Calculated properties

1. HfO in P-62m: r2SCAN magnetic moment 0.00 μB/formula unit
2. Sr3MgNi14 in R3m: PBE (remark: another spin order may be lower) net magnetic moment 5.09 μB per formula unit